First-principles data

formula & space group & case & method & remark & result \\
\hline
HfZr3Ru4 & R-3m & - & DFT-r2SCAN & - & EFG Vzz (Hf) -0.29 ×10²¹ V/m²; electric field gradient asymmetry η at the hafnium nucleus 0.00; unsigned quadrupole coupling constant (QCC) of Hf 23.9 MHz; highest nuclear quadrupole resonance frequency of hafnium 5.12 MHz \\
Sr3Ag8In3 & Immm & - & DFT-r2SCAN & - & plasma frequency 4.19 eV; root mean square (RMS) electron velocity on the Fermi surface 5.91 ×10⁵ m/s; ρλ 18.3 ×10⁻¹⁶ Ω m²; minimum plasma frequency 4.05 eV; maximum plasma energy ħω_p 4.44 eV; ρλ product along the best axis 16.7 ×10⁻¹⁶ Ω m² \\
BaGeO₅Sn & C2/c & - & DFT-r2SCAN & - & energy above the convex hull 19 meV per atom; cohesive energy per atom 5.17 eV atom⁻¹; crystallographic density Dx 5.87 g/cm3; formation energy E_f calculated with spin–orbit coupling (SOC) -2.242 eV atom⁻¹ \\
CaY3In4 & R-3m & (02-21) surface & r2SCAN+rVV10 & - & workfunction 3.37 eV \\
ordered Hg₀.₅Zn₀.₅S & P4̄m2 & temperature: 300, mass of: S, mass: 79.0 & Boltzmann equation in r2SCAN+rVV10, with S's mass set to 79 & - & relative coherence contribution to the lattice thermal conductivity at 300 K (BTE, r2SCAN, one element's mass changed) 6.00 %; relative weight of four-phonon processes in the scattering of heat-conducting phonons at 300 K after changing the mass of one atomic species (r2SCAN Boltzmann transport) 32.0 %; mean free path above which phonons carry half of the heat at 300 K (Boltzmann transport equation, r²SCAN, altered mass for one element) 8.6 nm; lattice thermal conductivity along the a axis at 300 K from the Boltzmann transport equation in r2SCAN with the atomic mass of one element changed 2.16 W m-1 K-1; b-axis lattice thermal conductivity at 300 K (BTE, r2SCAN) with the atomic mass of one element changed 2.16 W m-1 K-1; c-axis lattice thermal conductivity at 300 K from the Boltzmann transport equation in r2SCAN with the atomic mass of one element altered 1.04 W m-1 K-1 \\
Cr5PdGa6 & Immm & - & DFT-r2SCAN & - & E_f -0.18 eV atom⁻¹ \\
O₂₁S₆Sb₂ & P1̄ & Mg_Sb center, on the 2i (0.24, 0.08, 0.74) site & r2SCAN+rVV10 with HSE06 band edges & further charges may be stable & trap level Et − Ev (0/1-) 1.99 eV; trap depth Ec − Et (0/1-) 3.99 eV \\
Bi6Al5IrTe6O36 & P321 & - & DFT-HSE06 & - & calculated Eg (with SOC) 2.21 eV \\
C₂N₅Nb₇ & Immm & Immm site ordering, fraction of unlike pairs = 43% & MACE-MPA-0 (machine-learned potential) & - & mean atomic volume 11.1 Å3/atom \\
GeNi₂PSr & I4mm & - & DFT-r2SCAN & - & unscreened Drude ħω_p 4.79 eV; lowest unscreened intraband plasma energy over electric-field directions 4.62 eV; lowest plasmon energy 15.59 eV; −ε1/ε2 at 633 nm 0.43; fraction of incident sunlight absorbed by an opaque specimen 45 %; visible light transmittance of a 10 nm film 41 % \\
Co6RhIr & P-6m2 & - & r2SCAN + SOC & - & MAE/V 2.26 MJ/m³; magnetic anisotropy ΔE 0.22 meV per magnetic atom; anisotropy field Ba 3.5 T; magnetic hardness parameter κ 1.04; theoretical limit of the magnetic energy product (BH)_max 520 kJ/m³; spin-only magnetisation 1.62 T \\
YNiSi & P-6m2 & - & DFT-r2SCAN & - & E_f -0.81 eV atom⁻¹ \\